Within DFT (PBEsol), Cs2ZnSnSe4 (I-42m) is found to have a unit-cell volume of 497.3 Å³ and a number of atoms in the cell of 16.